DFT results

Task: estimate the PBEsol result for orthorhombic NbVS5 (Pnma).
Answer: unit cell volume 844.6 Å³ and number of formula units Z 4

Task: estimate the r²SCAN+rVV10 result for CBr4 phase II.
Answer: unit cell volume (160 atoms) 4665 Å³

Task: estimate the HSE06 result for tetragonal HfIr2In (I4/mmm).
Answer: unit cell volume (8 atoms) 134.2 Å³

Task: estimate the r2SCAN result for hexagonal KICl2 (P63/mmc).
Answer: unit cell volume (8 atoms) 324.5 Å³

Q: What does PET-MAD-S 1.6 (machine-learned potential) give for tetragonal KRb3Bi8 (P-4m2)?
A: The unit cell volume is 442.4 Å³ and the number of formula units Z is 1.

Task: estimate the r2SCAN result for triclinic ScPd7Au4 (P-1).
Answer: unit cell volume 192.2 Å³, number of atoms in the cell 12 and volume per atom 16.02 Å³

Task: estimate the r2SCAN result for cubic TiH (Fm-3m).
Answer: unit cell volume 73.12 Å³ and number of atoms in the cell 8

Task: estimate the LDA result for rhombohedral RbCa2O6At (R-3).
Answer: unit cell volume (hexagonal axes, Z = 3) 480.7 Å³

Task: estimate the HSE06 result for orthorhombic Ca2Fe2Cu (Immm) (remark: not the ground state; doubtful: it relaxed to a cell whose proportions differ from the given one's by over 8%).
Answer: unit cell volume (10 atoms) 227.7 Å³

Q: What does vdW-DF-cx give for cubic CdZnSc4O8 (F-43m)?
A: The unit cell volume is 698.5 Å³ and the number of atoms in the cell is 56.

Task: estimate the r2SCAN result for orthorhombic Y2Fe2Ir3B4 (Fmmm).
Answer: unit cell volume (44 atoms) 591.8 Å³

Task: estimate the rev-vdW-DF2 result for rhombohedral Sb4Se3 (R-3m).
Answer: unit cell volume (hexagonal axes) 592.9 Å³ and number of formula units Z 3

Q: What does r2SCAN give for tetragonal ThPtAu (I4/mmm)?
A: The unit cell volume is 267.2 Å³ and the number of formula units Z is 4.

Task: estimate the PBEsol result for wurtzite GaP (P63mc).
Answer: unit cell volume 80.25 Å³ and number of atoms in the cell 4

Task: estimate the PET-OMAD-S (machine-learned potential) result for RbVP2O8 (C2/m).
Answer: unit cell volume 351.7 Å³ and number of formula units Z 2

Q: What does HISS give for trigonal In3AlP2Sb2 (P3m1)?
A: The unit cell volume is 225.5 Å³ and the number of atoms in the cell is 8.

Task: estimate the MACE-MPA-0 (machine-learned potential) result for tetragonal Sc2AlN3 (I4/mmm).
Answer: unit cell volume (12 atoms) 128.4 Å³

Q: What does PBE give for ScGaO3 (R32)?
A: The unit cell volume (hexagonal axes, Z = 6) is 330.0 Å³ and the volume per atom is 11.00 Å³.

Q: What does r2SCAN give for Co5Ni2P (Cmcm)?
A: The unit cell volume is 345.3 Å³ and the number of atoms in the cell is 32.

Q: What does r2SCAN give for tetragonal KHS (I4mm)?
A: The unit cell volume is 151.4 Å³ and the number of formula units Z is 2.

Q: What does optB86b-vdW give for NbTe3 (Cmcm)?
A: The unit cell volume is 421.9 Å³, the number of formula units Z is 4 and the volume per atom is 26.37 Å³.

Task: estimate the MACE-MPA-0 (machine-learned potential) result for dolomite-type SrB2SnO6.
Answer: unit cell volume (hexagonal axes, 30 atoms) 370.4 Å³

Q: What does r2SCAN give for rhombohedral Li2CuGa2 (R-3m)?
A: The unit cell volume (hexagonal axes) is 202.8 Å³ and the number of formula units Z is 3.

Task: estimate the r2SCAN result for rhombohedral InGa5B2N8 (R3m).
Answer: unit cell volume (hexagonal axes, 48 atoms) 506.9 Å³